Computed values

Formula  Symmetry  Functional  Result
CuNb  Pm-3m, cubic  LDA  volume of the unit cell 29.03 Å³; number of formula units Z 1
Br2CoFLi  P21/m, monoclinic  r2SCAN+U  conventional cell volume 1546 Å³; number of formula units Z 16
CoCu5MnPd  Pmm2, orthorhombic  PW91  unit cell volume (Z = 1) 99.85 Å³
AlF2  Imma  r2SCAN  unit-cell volume (24 atoms) 327.8 Å³; volume per atom 13.66 Å³
CdZnSSe  P3m1  LDA  unit cell volume 276.7 Å³; number of formula units Z 3; volume per atom 23.06 Å³
Co3Ru3TaTi  P4mm, tetragonal  r2SCAN  unit-cell volume (8 atoms) 103.3 Å³
C3SZr4  R-3m, rhombohedral  PBEsol  unit-cell volume (hexagonal axes) 335.3 Å³; number of atoms in the cell 24
GeNi8P2  Immm, orthorhombic  r2SCAN  unit cell volume (Z = 2) 240.2 Å³; volume per atom 10.92 Å³
CuGa2Li4S8Sb  P-42m, tetragonal  r2SCAN+rVV10  volume of the conventional unit cell 317.9 Å³; number of atoms in the cell 16; volume per atom 19.87 Å³
Hf2S3Se3Ti  R3, rhombohedral  PET-OMat-S+D3(BJ) (machine-learned potential)  volume of the conventional unit cell (hexagonal axes, 27 atoms) 589.7 Å³
K4AgCl5  R-3m  PBEsol0  cell volume V (hexagonal axes) 833.2 Å³; number of formula units Z 3
Cl3Si  R-3, rhombohedral  PET-OMAD-S+D3(BJ) (machine-learned potential)  unit cell volume (hexagonal axes, 24 atoms) 649.8 Å³
GeLa3Te2  Fddd, orthorhombic  r2SCAN+D4  unit-cell volume 3174 Å³; number of atoms in the cell 96
Be2CePt3  P6/mmm, hexagonal  r2SCAN  volume of the conventional unit cell 92.34 Å³; number of atoms in the cell 6; volume per atom 15.39 Å³
CaMnSb2  P4/nmm, tetragonal  r2SCAN+rVV10  unit cell volume 204.8 Å³; number of atoms in the cell 8; volume per atom 25.60 Å³
W2OF8  C2/m  r2SCAN+rVV10  unit-cell volume (22 atoms) 333.0 Å³